DFT results

* Be2TeSe (I-42d): perturbation theory (r²SCAN) ε_∞ (AMSET input) 6.3
* CaAg2GeS4 (P-42m): perturbation theory (r²SCAN) ε_∞ (AMSET input) 5.7
* Hg3ZnS4 (Pmn21): perturbation theory (r²SCAN) ε_∞ (AMSET input) 8.2
* Tl3AsSe3 (P213), temperature: 600, bands: hse06, carriers: holes, doping: 19: perturbation theory (r²SCAN) ε_∞ (AMSET input) 10.2